Computed values

orthorhombic La<sub>2</sub>Pt<sub>4</sub>Ga<sub>5</sub> (space group No. 69)
functional: DFT-r2SCAN
La 5d PDOS at E<sub>F</sub> (states/eV/La atom): 0.38
La 4f PDOS at E<sub>F</sub> (states/eV/La atom): 0.072
Pt 5d PDOS at E<sub>F</sub> (states/eV/Pt atom): 0.19
Ga 4s PDOS at E<sub>F</sub> (states/eV/Ga atom): 0.033
Ga 4p PDOS at E<sub>F</sub> (states/eV/Ga atom): 0.27

BaLaAg2Sb2 (space group P-3m1)
functional: r2SCAN+rVV10
Ba 5d PDOS at E<sub>F</sub> (states/eV/Ba atom): 0.59
La 5d PDOS at E<sub>F</sub> (states/eV/La atom): 1.48
La 4f PDOS at E<sub>F</sub> (states/eV/La atom): 0.13
Ag 4d PDOS at E<sub>F</sub> (states/eV/Ag atom): 0.035
Sb 5s PDOS at E<sub>F</sub> (states/eV/Sb atom): 0.005
Sb 5p PDOS at E<sub>F</sub> (states/eV/Sb atom): 0.13